Calculated properties

Calculations on Ag2PdI4 in Cmce with r2SCAN+rVV10, averaged at 300 K yield a mean hole effective mass m_h* of 0.53 m_0.
Calculations on TiSiO₄ in F-43m with rigid-ion Morse (force field) yield a modulus of rigidity (Hill average) of 34.39 GPa, a Hill Young's modulus E_H of 93.32 GPa, a Hill-averaged Poisson ratio of 0.357, an aggregate compressional wave velocity V_P of 8.935 km s⁻¹, a polycrystalline shear wave velocity of 4.216 km s⁻¹ and a Debye temperature from elastic wave velocities of 520.2 K.
Calculations on PbCuScS₃ in Cmcm with r2SCAN, of the electrons alone, at long wavelengths yield a linear birefringence of 0.100 and a refractive index of 3.200.
Calculations on CaCu₂Zn₃ in P6/mmm with r²SCAN yield a maximum zone-center phonon frequency without the nonanalytic correction of 244 cm-1, a minimum optical vibrational frequency of 100 cm-1 and an in-phase vibration frequency of Ca and its periodic replicas of 170 cm-1.
Calculations on Sc₃Ti₂C₅ in R-3m with r²SCAN yield a net spin moment of 0.00 μ_B/atom.
Calculations on PbMn₂O₄ in Ama2 with r2SCAN+U yield a density ρ of 7.20 g cm⁻³ and a decomposition energy (negative if stable) of 64 meV/atom.
With HSE06, on the structure from r2SCAN, we obtain for Na₂BrO(ClO₂) in Pm an ion-clamped dielectric constant from the HSE06 hybrid functional of 2.49.
With r²SCAN, we obtain for Ca₂AuIn in Cmcm a density ρ of 6.07 g cm⁻³, a decomposition energy (negative if stable) of 151 meV/atom, a cohesive energy per atom of 3.06 eV atom⁻¹ and a density of states at the Fermi energy of 0.45 per eV per atom.